Task: estimate the r²SCAN result for Ge in dilute solid solution in CuAu-type PtNi (remark: it replaces Ni; with a chemical potential of -0.16 eV for the replaced atom).
Answer: heat of solution from its element -0.71 eV

Task: estimate the r²SCAN result for Ca2Pd2Ag [Immm].
Answer: plasma energy 4.8 eV, root mean square Fermi speed 0.80 ×10⁶ m/s, coupling weighted logarithmic mean phonon energy 10 meV, coupling weighted root mean square phonon energy 14 meV, lambda times mean square phonon energy 27 meV² and phonon energy below which half of lambda lies 9.7 meV

Q: What does r²SCAN give for Al₇Ag₂Y₂Ca [#166]?
A: The field gradient Vzz (Ca) is 1.19 ×10²¹ V/m², the field gradient's asymmetry (Ca) is 0.00, the quadrupole coupling size (Ca) is 1.18 MHz, the highest NQR line (Ca) is 0.252 MHz, the field gradient Vzz (Y) is 2.48 ×10²¹ V/m² and the field gradient's asymmetry (Y) is 0.00.

Task: estimate the r²SCAN result for TiScSb [#129].
Answer: mean Bader basin volume (Sc) 12.8 Å³, mean Bader basin volume (Ti) 15.0 Å³ and mean Bader basin volume (Sb) 35.1 Å³